When ordered PbTi0.5Zr0.5O3 (P4/mmm, No. 123) is calculated with r²SCAN, the cell volume (10 atoms) is 132.7 Å³.
When GaAlAu2Mg2 (P-4m2, No. 115) is calculated with BEEF-vdW, the cell volume is 125.4 Å³ and the number of formula units Z is 1.